{"compound": "glassy Ge-Te-Si-S (32.8 at.% Te, 19 at.% Si and 8.2 at.% S, balance Ge)", "method": "hybrid DFT (HSE06)", "remark": "a learned potential made the glass", "theoretical band gap excluding tail states [eV]": 1.508}